Calculated properties

| crystal | symmetry | functional | ħω_p [eV] | root mean square (RMS) electron velocity on the Fermi surface [×10⁵ m/s] | ρ0 × λ [×10⁻¹⁶ Ω m²] | lowest Drude plasma frequency [eV] | max. plasma freq. [eV] | product of resistivity and electron mean free path along the most favourable axis [×10⁻¹⁶ Ω m²] |
|---|---|---|---|---|---|---|---|---|
| AsI2Th2 | P-3m1, no. 164 | r2SCAN+rVV10 | 3.06 | 5.33 | 30.6 | 0.45 | 3.74 | 20.6 |
| CoGaPu | P-62m, no. 189 | r²SCAN | 2.78 | 2.20 | 17.8 | 2.50 | 3.26 | 10.6 |
| Zr10Sn3Bi3 | P-62m | r²SCAN | 2.27 | 2.81 | 32.0 | 1.21 | 3.54 | 15.4 |
| NbS6V2 | C2/m, no. 12 | r2SCAN+rVV10 | 1.90 | 2.48 | 40.3 | 0.84 | 2.61 | 24.5 |
| CoLaSb | Cmcm, no. 63 | r²SCAN | 1.63 | 1.91 | 39.8 | 1.43 | 1.83 | 33.4 |
| BCoNY | P4/nmm, no. 129 | r²SCAN | 2.47 | 3.28 | 30.7 | 2.41 | 2.50 | 27.6 |
| Ag4Al5Ba2Li | Amm2, no. 38 | r²SCAN | 2.81 | 4.15 | 27.6 | 2.71 | 2.98 | 23.7 |
| CoSiZr2 | Amm2, no. 38 | r²SCAN | 2.33 | 2.34 | 22.6 | 2.07 | 2.58 | 17.2 |
| B4Ca2PtRh4 | Fmmm, no. 69 | r²SCAN | 2.48 | 5.80 | 48.5 | 2.04 | 2.71 | 39.1 |
| CuKMnSe3 | P21/m, no. 11 | r²SCAN | 1.70 | 2.67 | 51.0 | 0.52 | 2.43 | 25.7 |
| AlHfPd14 | P4/mmm, no. 123 | r²SCAN | 4.13 | 3.32 | 11.6 | 3.71 | 4.32 | 10.9 |
| Al2Fe | Cmcm, no. 63 | r²SCAN | 4.46 | 6.68 | 18.2 | 3.65 | 4.93 | 13.8 |
| CaMgGa4 | P-6m2 | r²SCAN | 3.54 | 6.93 | 28.4 | 2.67 | 3.90 | 23.3 |
| AsCa5Ga2 | I4/mcm, no. 140 | r²SCAN | 1.38 | 2.01 | 56.8 | 1.17 | 1.74 | 41.1 |
| As2MgPt7 | I4/mmm, no. 139 | r²SCAN | 5.14 | 6.57 | 13.2 | 4.94 | 5.53 | 11.6 |
| AsPd8Sb2 | C2/m, no. 12 | r²SCAN | 4.18 | 6.15 | 18.0 | 3.07 | 4.64 | 13.9 |